First-principles data

When the junction between strontium stannate and lanthanum scandate (substrate: K0.5Na0.5Ta0.25Nb0.75O3(001)) is calculated with a dielectric-dependent hybrid + spin-orbit coupling (remark: this method failed a lab check: barrier for electrons), the band offset CBM(LaScO3) − CBM(SrSnO3) is 2.474 eV.

We ran HSE06 + spin-orbit coupling on the junction between CdTe0.125Se0.875 and Hg0.5625Zn0.4375S0.375Te0.625 (substrate: GaSb(110)) and found that its band offset CBM(Hg0.5625Zn0.4375S0.375Te0.625) − CBM(CdSe0.875Te0.125) is -0.213 eV, its band offset VBM(CdSe0.875Te0.125) − VBM(Hg0.5625Zn0.4375S0.375Te0.625) is -0.440 eV, its computed energy gap of CdTe0.125Se0.875 is 1.238 eV and its computed energy gap of Hg0.5625Zn0.4375S0.375Te0.625 is 0.584 eV.

When Ge/Si0.5Ge0.5 on Ge(001) is calculated with HSE06 + spin-orbit coupling, the band offset CBM(Si0.5Ge0.5) − CBM(Ge) is -0.338 eV, the band offset VBM(Ge) − VBM(Si0.5Ge0.5) is 0.290 eV, the computed energy gap of Ge is 0.716 eV and the computed energy gap of Si0.5Ge0.5 is 0.668 eV.

When the junction between lanthanum indate and barium zirconate (substrate: BaZrO3(001)) is calculated with a dielectric-dependent hybrid + spin-orbit coupling (remark: this method failed a lab check: barrier for electrons), the band offset CBM(BaZrO3) − CBM(LaInO3) is 0.236 eV.

When the junction between PbGe0.25Zr0.75O3 and Y0.5La0.5LuO3 (substrate: SrZr0.25Sn0.75O3(001)) is calculated with a dielectric-dependent hybrid + spin-orbit coupling (remark: this method failed a lab check: barrier for electrons), the band offset CBM(La0.5Y0.5LuO3) − CBM(PbZr0.75Ge0.25O3) is 3.21 eV.

When the junction between potassium niobate and Ag0.5K0.5SbO3 (substrate: SrTiO3(001)) is calculated with a dielectric-dependent hybrid + spin-orbit coupling (remark: this method failed a lab check: barrier for electrons), the band offset CBM(K0.5Ag0.5SbO3) − CBM(KNbO3) is -1.331 eV.

We ran a dielectric-dependent hybrid + spin-orbit coupling on the junction between β-Ga1.75In0.25O3 and β-AlGaO3 (substrate: β-Ga2O3(001)) and found that its band offset CBM(β-AlGaO3) − CBM(β-Ga1.75In0.25O3) is 1.065 eV, its computed energy gap of β-Ga1.75In0.25O3 is 4.863 eV and its computed energy gap of β-AlGaO3 is 6.044 eV.

We ran HSE06 + spin-orbit coupling on the junction between MgTe0.5625Se0.4375 and InSb0.4375P0.5625 (substrate: InAs(110)) (remark: this method failed a lab check: barrier for electrons) and found that its band offset CBM(InP0.5625Sb0.4375) − CBM(MgSe0.4375Te0.5625) is -1.04 eV.